{"formula": "RhNiCa2Ge4", "sg": "Amm2", "xc": "DFT (r2SCAN)", "electric field gradient Vzz at Ni [×10²¹ V/m²]": -1.48, "electric field gradient asymmetry η at the nickel nucleus": 0.89, "abs(CQ) for Ni [MHz]": 5.78, "highest ν_NQR(Ni) [MHz]": 3.25, "electric field gradient Vzz at Rh [×10²¹ V/m²]": -4.20, "electric field gradient asymmetry η at the rhodium nucleus": 0.13}